AgIn5Se4S4 [P-42m]
functional: r²SCAN+rVV10
mean electron mass: 0.17 m_e

Hf<sub>4</sub>C<sub>2</sub>AsP [P-6m2]
functional: DFT-r2SCAN
states at the Fermi level: 0.41 per eV per atom

Nb13Pd3 [Amm2]
functional: DFT-r2SCAN
resistivity times mean free path along worst axis: 14.9 ×10⁻¹⁶ Ω m²

ErIG (Er<sub>3</sub>Fe<sub>5</sub>O<sub>12</sub>)
functional: r²SCAN+U
remark: 4f levels left out
calculated band gap: 2.22 eV